intermetallic Co2Rh (P63/mmc) was studied in DFT-r2SCAN, where its unit-cell volume (Z = 4) equals 143.8 Å³.
intermetallic NaLi2Sn (Fm-3m) was studied in DFT-r2SCAN, where its unit-cell volume equals 327.4 Å³ and its number of atoms in the cell equals 16.